Calculated properties

zirconium palladium selenide (Zr<sub>6</sub>PdSe<sub>2</sub>) (space group P-62m), P = 5 GPa
functional: PBEsol+DMFT
Sommerfeld constant: 11.079 mJ/(mol K²)